1. AgAu2BaZn2 (#164): r²SCAN reflection dip wavelength λ_dip 410 nm, reflectance at the local minimum of the reflection spectrum 43 %